r²SCAN gives LaPt$_4$GaAl$_2$ (R-3m) a formation energy of -1.05 eV/atom.

r²SCAN gives the (10-10) facet of Ba$_3$LaRu$_2$O$_9$ (P6$_3$/mmc) (half a layer of Ba$_2$La$_2$ termination above O, from the bulk band edges) a surface EA of 1.63 eV.

r²SCAN gives LiCaGaP$_2$ (C2/m) a calculated minimum direct band gap of 1.38 eV.

r²SCAN gives CrFeB$_2$ (Amm2) an imaginary part of the dielectric constant due to interband transitions at 0.5 eV of 25, an imaginary part of the dielectric constant due to interband transitions at 0.75 eV of 27, an imaginary part of the dielectric constant due to interband transitions at 1 eV of 37, an imaginary part of the dielectric constant due to interband transitions at 1.25 eV of 34, an imaginary part of the dielectric constant due to interband transitions at 1.5 eV of 27 and an imaginary part of the dielectric constant due to interband transitions at 2 eV of 24.